According to HSE06 + spin-orbit coupling, mobile holes (h⁺) in Ba₂OI₂ (space group Ibam) has a 600 K Seebeck coefficient when doped to 1e+18 carriers per cubic centimeter of 641 μV/K, a 600 K Seebeck coefficient when doped to 1e+19 carriers per cubic centimeter of 444 μV/K, a 600 K Seebeck coefficient when doped to 1e+20 carriers per cubic centimeter of 259 μV/K and a 600 K Seebeck coefficient when doped to 1e+21 carriers per cubic centimeter of 118 μV/K.

At the r2SCAN + spin-orbit coupling level, holes in La3MgAlS7 (space group P63) shows a 600 K Seebeck coefficient when doped to 1e+18 carriers per cubic centimeter of 653 μV/K, a 600 K Seebeck coefficient when doped to 1e+19 carriers per cubic centimeter of 455 μV/K, a 600 K Seebeck coefficient when doped to 1e+20 carriers per cubic centimeter of 265 μV/K and a 600 K Seebeck coefficient when doped to 1e+21 carriers per cubic centimeter of 104 μV/K.

At the r2SCAN + spin-orbit coupling level, CB electrons in BaSn₂IF₅ (space group Pmma) shows a 600 K Seebeck coefficient when doped to 1e+18 carriers per cubic centimeter of -538 μV/K, a 600 K Seebeck coefficient when doped to 1e+19 carriers per cubic centimeter of -344 μV/K, a 600 K Seebeck coefficient when doped to 1e+20 carriers per cubic centimeter of -184 μV/K and a 600 K Seebeck coefficient when doped to 1e+21 carriers per cubic centimeter of -106 μV/K.

According to HSE06 + spin-orbit coupling, mobile holes (h⁺) in dolomite-type CaSn(BO₃)₂ has a 600 K Seebeck coefficient when doped to 1e+18 carriers per cubic centimeter of 835 μV/K, a 600 K Seebeck coefficient when doped to 1e+19 carriers per cubic centimeter of 637 μV/K, a 600 K Seebeck coefficient when doped to 1e+20 carriers per cubic centimeter of 439 μV/K and a 600 K Seebeck coefficient when doped to 1e+21 carriers per cubic centimeter of 242 μV/K.

According to r2SCAN + spin-orbit coupling, electrons in CaAlB3O7 (space group Cmme) has a 600 K Seebeck coefficient when doped to 1e+18 carriers per cubic centimeter of -588 μV/K, a 600 K Seebeck coefficient when doped to 1e+19 carriers per cubic centimeter of -391 μV/K, a 600 K Seebeck coefficient when doped to 1e+20 carriers per cubic centimeter of -205 μV/K and a 600 K Seebeck coefficient when doped to 1e+21 carriers per cubic centimeter of -78 μV/K.

At the HSE06 + spin-orbit coupling level, holes in Mg3[BPO4(OH)3]2·6H2O (space group P-1) (remark: The holes are so heavy that they may hop rather than move in bands, which the calculation assumes) shows a 600 K Seebeck coefficient when doped to 1e+18 carriers per cubic centimeter of 801 μV/K, a 600 K Seebeck coefficient when doped to 1e+19 carriers per cubic centimeter of 603 μV/K, a 600 K Seebeck coefficient when doped to 1e+20 carriers per cubic centimeter of 404 μV/K and a 600 K Seebeck coefficient when doped to 1e+21 carriers per cubic centimeter of 205 μV/K.

At the HSE06 + spin-orbit coupling level, CB electrons in Bi₄Se₅S (space group C2/m) shows a 600 K Seebeck coefficient when doped to 1e+18 carriers per cubic centimeter of -99 μV/K, a 600 K Seebeck coefficient when doped to 1e+19 carriers per cubic centimeter of -117 μV/K and a 600 K Seebeck coefficient when doped to 1e+20 carriers per cubic centimeter of -121 μV/K.

At the r2SCAN + spin-orbit coupling level, mobile holes (h⁺) in lanarkite-type Pb₂O(SeO₄) shows a 600 K Seebeck coefficient when doped to 1e+18 carriers per cubic centimeter of 735 μV/K, a 600 K Seebeck coefficient when doped to 1e+19 carriers per cubic centimeter of 537 μV/K, a 600 K Seebeck coefficient when doped to 1e+20 carriers per cubic centimeter of 341 μV/K and a 600 K Seebeck coefficient when doped to 1e+21 carriers per cubic centimeter of 162 μV/K.

According to r2SCAN + spin-orbit coupling, holes in AlGeTe (space group R-3m) (remark: The undoped crystal's own electrons and holes change the coefficient by 10 μV/K or more up to 10¹⁸ per cm³ at 900 K, and the second set's often at heavier doping and lower temperature too. Those values hang on the gap, and on giving electrons and holes the same relaxation time. r2SCAN usually makes a gap too narrow. HSE06 gives these bands a gap of 1.19 eV) has a 600 K Seebeck coefficient when doped to 1e+18 carriers per cubic centimeter of 483 μV/K, a 600 K Seebeck coefficient when doped to 1e+19 carriers per cubic centimeter of 289 μV/K and a 600 K Seebeck coefficient when doped to 1e+20 carriers per cubic centimeter of 122 μV/K.

At the HSE06 + spin-orbit coupling level, mobile holes (h⁺) in Ba₂SnS₄ (space group P2₁/c) shows a 600 K Seebeck coefficient when doped to 1e+18 carriers per cubic centimeter of 719 μV/K, a 600 K Seebeck coefficient when doped to 1e+19 carriers per cubic centimeter of 520 μV/K, a 600 K Seebeck coefficient when doped to 1e+20 carriers per cubic centimeter of 321 μV/K and a 600 K Seebeck coefficient when doped to 1e+21 carriers per cubic centimeter of 115 μV/K.

According to HSE06 + spin-orbit coupling, mobile holes (h⁺) in Sr₂RuH₆ (space group Fm3̄m) (remark: The holes are so heavy that they may hop rather than move in bands, which the calculation assumes) has a 600 K Seebeck coefficient when doped to 1e+18 carriers per cubic centimeter of 899 μV/K, a 600 K Seebeck coefficient when doped to 1e+19 carriers per cubic centimeter of 700 μV/K, a 600 K Seebeck coefficient when doped to 1e+20 carriers per cubic centimeter of 502 μV/K and a 600 K Seebeck coefficient when doped to 1e+21 carriers per cubic centimeter of 308 μV/K.

According to r2SCAN + spin-orbit coupling, electrons in La3Ga5ZrO14 (space group P321) has a 600 K Seebeck coefficient when doped to 1e+18 carriers per cubic centimeter of -487 μV/K, a 600 K Seebeck coefficient when doped to 1e+19 carriers per cubic centimeter of -292 μV/K and a 600 K Seebeck coefficient when doped to 1e+20 carriers per cubic centimeter of -120 μV/K.

At the HSE06 + spin-orbit coupling level, mobile holes (h⁺) in Ca₃PN (space group Pm3̄m) shows a 600 K Seebeck coefficient when doped to 1e+18 carriers per cubic centimeter of 559 μV/K, a 600 K Seebeck coefficient when doped to 1e+19 carriers per cubic centimeter of 363 μV/K, a 600 K Seebeck coefficient when doped to 1e+20 carriers per cubic centimeter of 180 μV/K and a 600 K Seebeck coefficient when doped to 1e+21 carriers per cubic centimeter of 59 μV/K.

At the r2SCAN + spin-orbit coupling level, CB electrons in SrTa₂O₆ (space group P3̄1m) shows a 600 K Seebeck coefficient when doped to 1e+18 carriers per cubic centimeter of -805 μV/K, a 600 K Seebeck coefficient when doped to 1e+19 carriers per cubic centimeter of -607 μV/K, a 600 K Seebeck coefficient when doped to 1e+20 carriers per cubic centimeter of -410 μV/K and a 600 K Seebeck coefficient when doped to 1e+21 carriers per cubic centimeter of -222 μV/K.

According to r2SCAN + spin-orbit coupling, CB electrons in Ba₂CdUO₆ (space group Fm3̄m) (remark: The undoped crystal's own electrons and holes change the coefficient by 10 μV/K or more up to 10¹⁹ per cm³ at 900 K, and the second set's often at heavier doping and lower temperature too. Those values, of which some even have their sign reversed, hang on the gap, and on giving electrons and holes the same relaxation time. r2SCAN usually makes a gap too narrow. HSE06 gives these bands a gap of 3.32 eV; The electrons are so heavy that they may hop rather than move in bands, which the calculation assumes) has a 600 K Seebeck coefficient when doped to 1e+18 carriers per cubic centimeter of -810 μV/K, a 600 K Seebeck coefficient when doped to 1e+19 carriers per cubic centimeter of -611 μV/K, a 600 K Seebeck coefficient when doped to 1e+20 carriers per cubic centimeter of -412 μV/K and a 600 K Seebeck coefficient when doped to 1e+21 carriers per cubic centimeter of -207 μV/K.

According to HSE06 + spin-orbit coupling, mobile holes (h⁺) in SeS (space group C2) has a 600 K Seebeck coefficient when doped to 1e+18 carriers per cubic centimeter of 656 μV/K, a 600 K Seebeck coefficient when doped to 1e+19 carriers per cubic centimeter of 459 μV/K, a 600 K Seebeck coefficient when doped to 1e+20 carriers per cubic centimeter of 266 μV/K and a 600 K Seebeck coefficient when doped to 1e+21 carriers per cubic centimeter of 112 μV/K.

At the HSE06 + spin-orbit coupling level, mobile holes (h⁺) in scheelite LuNbO₄ (space group I4₁/a) shows a 600 K Seebeck coefficient when doped to 1e+18 carriers per cubic centimeter of 810 μV/K, a 600 K Seebeck coefficient when doped to 1e+19 carriers per cubic centimeter of 612 μV/K, a 600 K Seebeck coefficient when doped to 1e+20 carriers per cubic centimeter of 414 μV/K and a 600 K Seebeck coefficient when doped to 1e+21 carriers per cubic centimeter of 220 μV/K.

According to HSE06 + spin-orbit coupling, CB electrons in Hg₃BeS₄ (space group I4̄2m) has a 600 K Seebeck coefficient when doped to 1e+18 carriers per cubic centimeter of -338 μV/K, a 600 K Seebeck coefficient when doped to 1e+19 carriers per cubic centimeter of -158 μV/K and a 600 K Seebeck coefficient when doped to 1e+20 carriers per cubic centimeter of -50 μV/K.

According to HSE06 + spin-orbit coupling, mobile holes (h⁺) in Sr₃Ag₂Sc₂O₅S₂ (space group I4/mmm) has a 600 K Seebeck coefficient when doped to 1e+18 carriers per cubic centimeter of 676 μV/K, a 600 K Seebeck coefficient when doped to 1e+19 carriers per cubic centimeter of 478 μV/K, a 600 K Seebeck coefficient when doped to 1e+20 carriers per cubic centimeter of 280 μV/K and a 600 K Seebeck coefficient when doped to 1e+21 carriers per cubic centimeter of 89 μV/K.

At the HSE06 + spin-orbit coupling level, holes in ZnIn2SnO6 (space group R3) shows a 600 K Seebeck coefficient when doped to 1e+18 carriers per cubic centimeter of 870 μV/K, a 600 K Seebeck coefficient when doped to 1e+19 carriers per cubic centimeter of 672 μV/K, a 600 K Seebeck coefficient when doped to 1e+20 carriers per cubic centimeter of 474 μV/K and a 600 K Seebeck coefficient when doped to 1e+21 carriers per cubic centimeter of 276 μV/K.

At the r2SCAN + spin-orbit coupling level, holes in SrLaAl3O7 (space group Cmm2) (remark: The holes are so heavy that they may hop rather than move in bands, which the calculation assumes) shows a 600 K Seebeck coefficient when doped to 1e+18 carriers per cubic centimeter of 801 μV/K, a 600 K Seebeck coefficient when doped to 1e+19 carriers per cubic centimeter of 602 μV/K, a 600 K Seebeck coefficient when doped to 1e+20 carriers per cubic centimeter of 404 μV/K and a 600 K Seebeck coefficient when doped to 1e+21 carriers per cubic centimeter of 208 μV/K.

At the r2SCAN + spin-orbit coupling level, mobile holes (h⁺) in Ba₃P₄ (space group Fdd2) (remark: The undoped crystal's own electrons and holes change the coefficient by 10 μV/K or more up to 10¹⁸ per cm³ at 600 K and up to 10¹⁹ at 900 K, and the second set's often at heavier doping and lower temperature too. Those values, of which some even have their sign reversed, hang on the gap, and on giving electrons and holes the same relaxation time. r2SCAN usually makes a gap too narrow. HSE06 gives these bands a gap of 1.09 eV) shows a 600 K Seebeck coefficient when doped to 1e+18 carriers per cubic centimeter of 574 μV/K, a 600 K Seebeck coefficient when doped to 1e+19 carriers per cubic centimeter of 411 μV/K, a 600 K Seebeck coefficient when doped to 1e+20 carriers per cubic centimeter of 230 μV/K and a 600 K Seebeck coefficient when doped to 1e+21 carriers per cubic centimeter of 114 μV/K.

At the r2SCAN + spin-orbit coupling level, holes in Sr6Se5 (space group C2/m) (remark: The undoped crystal's own electrons and holes change the coefficient by 10 μV/K or more up to 10¹⁸ per cm³ at 300 K, up to 10²⁰ at 600 K and up to 10²⁰ at 900 K, and the second set's often at heavier doping and lower temperature too. Those values, of which some even have their sign reversed, hang on the gap, and on giving electrons and holes the same relaxation time. r2SCAN usually makes a gap too narrow. HSE06 gives these bands a gap of 0.71 eV) shows a 600 K Seebeck coefficient when doped to 1e+18 carriers per cubic centimeter of -326 μV/K, a 600 K Seebeck coefficient when doped to 1e+19 carriers per cubic centimeter of -126 μV/K, a 600 K Seebeck coefficient when doped to 1e+20 carriers per cubic centimeter of 340 μV/K and a 600 K Seebeck coefficient when doped to 1e+21 carriers per cubic centimeter of 164 μV/K.

According to r2SCAN + spin-orbit coupling, electrons in Sb3AsTe6 (space group P21/m) (remark: The undoped crystal's own electrons and holes change the coefficient by 10 μV/K or more up to 10¹⁸ per cm³ at 300 K, up to 10¹⁹ at 600 K and up to 10²⁰ at 900 K, and the second set's often at heavier doping and lower temperature too. Those values hang on the gap, and on giving electrons and holes the same relaxation time. r2SCAN usually makes a gap too narrow. HSE06 gives these bands a gap of 0.28 eV) has a 600 K Seebeck coefficient when doped to 1e+18 carriers per cubic centimeter of -109 μV/K, a 600 K Seebeck coefficient when doped to 1e+19 carriers per cubic centimeter of -131 μV/K, a 600 K Seebeck coefficient when doped to 1e+20 carriers per cubic centimeter of -116 μV/K and a 600 K Seebeck coefficient when doped to 1e+21 carriers per cubic centimeter of -40 μV/K.

According to r2SCAN + spin-orbit coupling, CB electrons in Mg₂Ti₃O₈ (space group P6₃mc) has a 600 K Seebeck coefficient when doped to 1e+18 carriers per cubic centimeter of -809 μV/K, a 600 K Seebeck coefficient when doped to 1e+19 carriers per cubic centimeter of -611 μV/K, a 600 K Seebeck coefficient when doped to 1e+20 carriers per cubic centimeter of -412 μV/K and a 600 K Seebeck coefficient when doped to 1e+21 carriers per cubic centimeter of -215 μV/K.

According to r2SCAN + spin-orbit coupling, electrons in SrP (space group P-62m) (remark: The undoped crystal's own electrons and holes change the coefficient by 10 μV/K or more up to 10¹⁸ per cm³ at 900 K, and the second set's often at heavier doping and lower temperature too. Those values hang on the gap, and on giving electrons and holes the same relaxation time. r2SCAN usually makes a gap too narrow. HSE06 gives these bands a gap of 1.12 eV) has a 600 K Seebeck coefficient when doped to 1e+18 carriers per cubic centimeter of -525 μV/K, a 600 K Seebeck coefficient when doped to 1e+19 carriers per cubic centimeter of -332 μV/K, a 600 K Seebeck coefficient when doped to 1e+20 carriers per cubic centimeter of -164 μV/K and a 600 K Seebeck coefficient when doped to 1e+21 carriers per cubic centimeter of -90 μV/K.

According to HSE06 + spin-orbit coupling, CB electrons in GeSe (space group R3̄m) has a 600 K Seebeck coefficient when doped to 1e+18 carriers per cubic centimeter of -123 μV/K, a 600 K Seebeck coefficient when doped to 1e+19 carriers per cubic centimeter of -210 μV/K, a 600 K Seebeck coefficient when doped to 1e+20 carriers per cubic centimeter of -216 μV/K and a 600 K Seebeck coefficient when doped to 1e+21 carriers per cubic centimeter of -75 μV/K.

At the HSE06 + spin-orbit coupling level, mobile holes (h⁺) in BaSnF₆ (space group R3̄) (remark: The holes are so heavy that they may hop rather than move in bands, which the calculation assumes) shows a 600 K Seebeck coefficient when doped to 1e+18 carriers per cubic centimeter of 939 μV/K, a 600 K Seebeck coefficient when doped to 1e+19 carriers per cubic centimeter of 741 μV/K, a 600 K Seebeck coefficient when doped to 1e+20 carriers per cubic centimeter of 542 μV/K and a 600 K Seebeck coefficient when doped to 1e+21 carriers per cubic centimeter of 343 μV/K.

According to r2SCAN + spin-orbit coupling, mobile holes (h⁺) in MgIn₂Te₄ (space group I4̄) has a 600 K Seebeck coefficient when doped to 1e+18 carriers per cubic centimeter of 601 μV/K, a 600 K Seebeck coefficient when doped to 1e+19 carriers per cubic centimeter of 403 μV/K, a 600 K Seebeck coefficient when doped to 1e+20 carriers per cubic centimeter of 215 μV/K and a 600 K Seebeck coefficient when doped to 1e+21 carriers per cubic centimeter of 77 μV/K.

At the r2SCAN + spin-orbit coupling level, mobile holes (h⁺) in Ba₂GeSe₂S₂ (space group P2₁/m) shows a 600 K Seebeck coefficient when doped to 1e+18 carriers per cubic centimeter of 609 μV/K, a 600 K Seebeck coefficient when doped to 1e+19 carriers per cubic centimeter of 412 μV/K, a 600 K Seebeck coefficient when doped to 1e+20 carriers per cubic centimeter of 222 μV/K and a 600 K Seebeck coefficient when doped to 1e+21 carriers per cubic centimeter of 65 μV/K.

According to r2SCAN + spin-orbit coupling, mobile holes (h⁺) in LaAs₂P (space group Pm) (remark: The undoped crystal's own electrons and holes change the coefficient by 10 μV/K or more up to 10¹⁹ per cm³ at 300 K, up to 10²⁰ at 600 K and up to 10²¹ at 900 K, and the second set's often at heavier doping and lower temperature too. Those values, of which some even have their sign reversed, hang on the overlap, and on giving electrons and holes the same relaxation time. r2SCAN can close a real gap. HSE06 gives these bands no gap) has a 600 K Seebeck coefficient when doped to 1e+18 carriers per cubic centimeter of -28 μV/K, a 600 K Seebeck coefficient when doped to 1e+19 carriers per cubic centimeter of -10 μV/K, a 600 K Seebeck coefficient when doped to 1e+20 carriers per cubic centimeter of 135 μV/K and a 600 K Seebeck coefficient when doped to 1e+21 carriers per cubic centimeter of 133 μV/K.

According to HSE06 + spin-orbit coupling, CB electrons in CaIn₂O₄ (space group Pnma) has a 600 K Seebeck coefficient when doped to 1e+18 carriers per cubic centimeter of -422 μV/K, a 600 K Seebeck coefficient when doped to 1e+19 carriers per cubic centimeter of -230 μV/K and a 600 K Seebeck coefficient when doped to 1e+20 carriers per cubic centimeter of -79 μV/K.